- tetragonal Ba<sub>2</sub>OTe (space group P4/nmm, no. 129): r2SCAN+rVV10 unit cell volume (Z = 2) 253.6 Å³, volume per atom 31.70 Å³
- hexagonal Tc<sub>3</sub>N (technetium nitride) (space group P-6m2, no. 187): r²SCAN unit cell volume 47.64 Å³, number of formula units Z 1
- orthorhombic GeTe<sub>4</sub>Zr (space group Cmc2<sub>1</sub>, no. 36): optB86b-vdW unit cell volume 708.0 Å³, number of formula units Z 4
- MgRhGa (space group P4/nmm): r²SCAN unit cell volume 104.3 Å³, number of atoms in the cell 6
- RuCuO3 (space group Pmmm): BEEF-vdW unit cell volume (Z = 1) 58.51 Å³, volume per atom 11.70 Å³
- monoclinic CuGaSSe (space group Cc, no. 9): PBE+U unit cell volume 335.2 Å³, number of formula units Z 4
- monoclinic PbEuI<sub>4</sub> (lead europium iodide) (space group C2/m, no. 12): r2SCAN+rVV10 unit cell volume (Z = 2) 515.5 Å³
- monoclinic Sn<sub>2</sub>Te (tin telluride) (space group P2<sub>1</sub>/m, no. 11): r2SCAN+rVV10 unit cell volume (Z = 2) 216.9 Å³
- monoclinic intermetallic IrCo<sub>2</sub>Ni<sub>8</sub> (space group C2/m, no. 12): GGA-PBEsol unit cell volume 236.9 Å³, number of formula units Z 2
- Cu2SiO4 (space group I-42d): HSE03 unit cell volume 316.6 Å³, number of atoms in the cell 28
- Na8Se3O (space group Pm-3m): PET-OMAD-S (machine-learned potential) unit cell volume 273.4 Å³, number of atoms in the cell 12
- YLu3Ni4Sb4 (space group P-43m): GGA-PBEsol unit cell volume 238.5 Å³, number of atoms in the cell 12, volume per atom 19.88 Å³
- hexagonal Rb<sub>3</sub>DySc<sub>2</sub>O<sub>6</sub> (rubidium dysprosium scandium oxide) (space group P6<sub>3</sub>/mcm, no. 193): HSE unit cell volume 369.8 Å³, number of atoms in the cell 24
- rhombohedral In<sub>4</sub>AlAs<sub>5</sub> (indium aluminum arsenide) (space group R3m, no. 160): rev-vdW-DF2 unit cell volume (hexagonal axes) 850.3 Å³, number of formula units Z 3
- tetragonal Ba<sub>3</sub>Mn<sub>2</sub>Ni<sub>4</sub>As<sub>6</sub> (barium manganese nickel arsenide) (space group I4/mmm, no. 139): r²SCAN unit cell volume (Z = 2) 634.8 Å³
- Ba2ZnF6 (space group I4/mmm): HSE unit cell volume (18 atoms) 277.4 Å³
- NbNiSi3 (space group Cmmm): r2SCAN+rVV10 unit cell volume 283.0 Å³, number of formula units Z 4, volume per atom 14.15 Å³
- cubic ordered HgTe<sub>0.75</sub>Se<sub>0.25</sub> (space group P-43m, no. 215): PET-OMAD-S (machine-learned potential) unit cell volume (8 atoms) 265.4 Å³
- trigonal Se<sub>5</sub>TeZn<sub>6</sub> (space group P31m, no. 157): HSE unit cell volume (Z = 1) 288.7 Å³
- NiCo3Si8 (space group Cmmm): GFN1-xTB (tight binding) unit cell volume 333.4 Å³, number of atoms in the cell 24, volume per atom 13.89 Å³
- trigonal Ga<sub>3</sub>AlP<sub>4</sub> (gallium aluminum phosphide) (space group P3m1, no. 156): PET-MAD-S 1.6 (machine-learned potential) unit cell volume 162.7 Å³, number of formula units Z 1
- anti-ThCr2Si2-type BiLa<sub>2</sub>O<sub>2</sub>: r²SCAN unit cell volume 236.4 Å³, number of atoms in the cell 10
- tetragonal intermetallic Ti<sub>4</sub>MoPd (space group P4/mmm, no. 123): GGA-PBEsol unit cell volume 93.40 Å³, number of formula units Z 1, volume per atom 15.57 Å³
- tetragonal ordered In<sub>0.5</sub>Al<sub>0.5</sub>P<sub>0.75</sub>As<sub>0.25</sub> (space group P-4m2, no. 115): GGA-PBEsol unit cell volume 187.0 Å³, number of atoms in the cell 8
- orthorhombic NbMo<sub>3</sub>Se<sub>8</sub> (niobium molybdenum selenide) (space group Pmm2, no. 25): r2SCAN+D3(BJ) unit cell volume 249.2 Å³, number of formula units Z 1
- hexagonal SrCuSb (strontium copper antimonide) (space group P6<sub>3</sub>/mmc, no. 194): r2SCAN+rVV10 unit cell volume 154.0 Å³, number of formula units Z 2, volume per atom 25.67 Å³
- orthorhombic BaH<sub>2</sub> (barium hydride) (space group Pnma, no. 62): HSE06+D3 unit cell volume (Z = 4) 209.0 Å³, volume per atom 17.42 Å³
- Ca2Ta3O8 (space group C2/m): GGA-PBEsol unit cell volume 341.6 Å³, number of formula units Z 2, volume per atom 13.14 Å³
- tetragonal CaO<sub>4</sub>W: SCAN+rVV10 unit cell volume (24 atoms) 309.0 Å³, volume per atom 12.87 Å³
- monoclinic As<sub>3</sub>Hf<sub>3</sub>N<sub>2</sub>PZr<sub>3</sub> (space group Cm, no. 8): GGA-PBEsol unit cell volume 391.3 Å³, number of formula units Z 2
- rhombohedral intermetallic YAgAu<sub>3</sub>In (space group R3m, no. 160): DFT-LDA (remark: doubtful) unit cell volume (hexagonal axes) 345.0 Å³, number of formula units Z 3, volume per atom 19.17 Å³
- delafossite AgLuO2 (space group R-3m): r²SCAN unit cell volume (hexagonal axes, 12 atoms) 188.8 Å³